First-principles data

We ran r2SCAN on Y2CuPdO6 [P21/c] and found that its local magnetic moment on Cu is 0.63 μ_B.

When Ni3Pt [Pnma] is calculated with r2SCAN, the local magnetic moment on Pt is 0.29 μ_B.

We ran r2SCAN on tetragonal Zn<sub>10</sub>Rh<sub>18</sub>NiB<sub>8</sub> [#127] and found that its local magnetic moment on Ni is 1.06 μ_B.

We ran r2SCAN on tetragonal Fe<sub>8</sub>Si [#139] and found that its local magnetic moment on Si is -0.13 μ_B.

When NpTe2 [P4/nmm] is calculated with r2SCAN+rVV10, the local magnetic moment on Np is 3.88 μ_B.

When tetragonal AgCoTi<sub>4</sub> [#123] is calculated with r2SCAN, the local magnetic moment on Co is 1.20 μ_B.

We ran r2SCAN on CrPuS3 [Pnma] and found that its local magnetic moment on Pu is 4.78 μ_B.

When Y12Ni6Pd [Im-3] is calculated with r2SCAN, the local magnetic moment on Y is 0.07 μ_B, the local magnetic moment on Ni is 0.08 μ_B and the local magnetic moment on Pd is 0.05 μ_B.

We ran r2SCAN on rhombohedral Ga<sub>2</sub>PdSr [#166] and found that its local magnetic moment on Sr is 0.08 μ_B, its local magnetic moment on Pd is 0.11 μ_B and its local magnetic moment on Ga is 0.05 μ_B.

We ran r2SCAN on tetragonal ZnNi<sub>12</sub>Fe<sub>3</sub> [#123] and found that its local magnetic moment on Zn is -0.05 μ_B.

We ran r2SCAN+U on NiCoPuO6 [P-31c] and found that its local magnetic moment on Ni is 1.68 μ_B, its local magnetic moment on Co is 0.04 μ_B, its local magnetic moment on Pu is 1.39 μ_B and its local magnetic moment on O is -0.07 μ_B.

We ran r2SCAN on monoclinic V<sub>2</sub>MnS<sub>4</sub> [#12] and found that its local magnetic moment on Mn is 4.21 μ_B and its local magnetic moment on V is -1.59 μ_B.